First-principles data

α-cristobalite AlPO4 / r2SCAN0 / conventional cell volume (24 atoms) 357.1 Å³
CaGe3Se4 (Pm) / r2SCAN / unit cell volume 198.0 Å³ / number of formula units Z 1 / volume per atom 24.75 Å³
Ti5Si3 (P63/mcm) / LDA / volume of the conventional unit cell 235.1 Å³ / number of formula units Z 2
Cs2AlF5 (P4/mmm) / r2SCAN / volume of the unit cell 166.1 Å³ / number of formula units Z 1
CaSnS3 (R-3) / PBEsol / unit cell volume (hexagonal axes) 706.2 Å³ / number of formula units Z 6
SbNbC2 (P63mc) / r2SCAN+D3(BJ) / cell volume 146.4 Å³ / number of atoms in the cell 8
ordered TiGe1.5Si0.5 (C2221) / PBEsol / unit cell volume 361.4 Å³ / number of atoms in the cell 24 / volume per atom 15.06 Å³
Rb2AgCoCl6 (P-3m1) / LDA / unit cell volume (10 atoms) 243.1 Å³ / volume per atom 24.31 Å³
Ru2PtMn (Pmmm) / MACE-MPA-0 (machine-learned potential) / unit cell volume (4 atoms) 56.16 Å³
Sc3AgZn3Si2 (P-62m) / BEEF-vdW / cell volume V 156.4 Å³ / number of atoms in the cell 9 / volume per atom 17.37 Å³
Mn2GeI6 (P-31m) / r2SCAN+rVV10 / volume of the conventional unit cell (Z = 1) 309.0 Å³
RbKAg2Cl6 (P-1) / BEEF-vdW / unit-cell volume 323.5 Å³ / number of formula units Z 1
hexagonal GaP / PBEsol / unit cell volume (4 atoms) 80.39 Å³
Co3NiSi4 (R3) / r2SCAN / unit cell volume (hexagonal axes, Z = 3) 255.3 Å³
B1 CrN / PBEsol / unit cell volume 67.04 Å³ / number of atoms in the cell 8
NaBGeO4 (I-4) / r2SCAN / volume of the unit cell (14 atoms) 159.4 Å³ / volume per atom 11.39 Å³
Cu / PBE+SOC / unit cell volume (4 atoms) 47.38 Å³
C3H20N4S10 (Fmm2) / SevenNet-l3i5+D3(BJ) (machine-learned potential) / conventional cell volume (148 atoms) 1899 Å³
CaZrIr2 (P4/mmm) / MS0 / volume of the unit cell (Z = 1) 75.13 Å³
KBa2ReO6 (Fm-3m) / MACE-MPA-0+D3(BJ) (machine-learned potential) / unit cell volume 649.3 Å³ / number of atoms in the cell 40
MgCd2Hg2Se5 (I-4m2) / WC / unit cell volume 575.5 Å³ / number of formula units Z 2
Sc2Pt2Zn (P4/mbm) / r2SCAN / volume of the unit cell 182.0 Å³ / number of formula units Z 2
Be4ZnTe5 (I-4m2) / PBEsol / unit-cell volume 464.4 Å³ / number of atoms in the cell 20
InAlS3 (P61) / r2SCAN / volume of the conventional unit cell (30 atoms) 714.6 Å³